Computed values

DFT-HSE06 run on LaLu0.875Sc0.125O3 (Pnma, #62), random substitutional alloy finished: gaps to the conduction edge at other points (zone-boundary point k = (0.5, 0, 0.5)) = 6.54 eV
DFT-HSE06 run on PbZr0.25Hf0.75O3 (Pbam, #55), random substitutional alloy finished: gaps to the conduction edge at other points (zone-boundary point k = (0.5, 0, 0)) = 4.06 eV
DFT-HSE06 run on Ti0.75Hf0.25O2 (Pbca, #61), random substitutional alloy finished: gaps to the conduction edge at other points (near k = (0.32, 0.04, 0)) = 4.28 eV